Computed values

rhombohedral LiVF3 in R3c, temperature: 300 / Boltzmann equation in r²SCAN+U (remark: without scattering by spins) / average κ_lat (r2SCAN+U, 300 K): 3.56 W/(m K) / lattice thermal conductivity along the least conductive direction at room temperature (BTE, r2SCAN+U): 3.46 W/(m K) / r2SCAN+U Boltzmann-transport phonon thermal conductivity anisotropy factor (highest/lowest direction) at room temperature: 1.08